Ni2ZrO4 (space group P2/c) by r²SCAN+U → cell volume (Z = 10) 748.3 Å³
La8SnBi5 (space group I-4) by r²SCAN+rVV10 → cell volume (28 atoms) 955.4 Å³
HfZr2TiSe8 (space group Pmm2) by GGA-PBEsol → cell volume 263.1 Å³, number of atoms in the cell 12
CdGeSe2 (space group P4/mmm) by vdW-DF2 → cell volume 104.6 Å³, number of formula units Z 1
Cs2MnCoF6 (space group P4/mmm) by PBE+U → cell volume (Z = 1) 163.8 Å³, volume per atom 16.38 Å³
In3AlO6 (space group Cm) by MACE-MPA-0 (machine-learned potential) → cell volume 266.8 Å³, number of formula units Z 2
Sr2Pt2In (space group Immm) by PET-OMat-S (machine-learned potential) → cell volume 258.0 Å³, number of atoms in the cell 10
ScZn3InO6 (space group R3m) by rev-vdW-DF2 → cell volume (hexagonal axes, Z = 3) 418.0 Å³
Mg4PbSiO8 (space group P3m1) by PET-OMAD-S+D3(BJ) (machine-learned potential) → cell volume 157.6 Å³, number of formula units Z 1
AgSi2Bi2As (space group Cc) by r²SCAN → cell volume 672.6 Å³, number of formula units Z 4
LiGaGe (space group P63mc) by PBE+D3(BJ) → cell volume 102.3 Å³, number of atoms in the cell 6, volume per atom 17.04 Å³
La2FeGaO6 (space group Amm2) by r²SCAN → cell volume (20 atoms) 285.4 Å³
In3Al2As3Sb2 (space group R3m) by HSE12s+SOC → cell volume (hexagonal axes) 859.5 Å³, number of atoms in the cell 30, volume per atom 28.65 Å³
Ga3NAs2 (space group I-4m2) by GGA-PBEsol → cell volume 220.0 Å³, number of atoms in the cell 12, volume per atom 18.33 Å³
Pd6AgGa2 (space group Fmmm) by HSE → cell volume (Z = 4) 540.9 Å³
InGe (space group I-4m2) by GGA-PBEsol → cell volume 87.79 Å³, number of atoms in the cell 4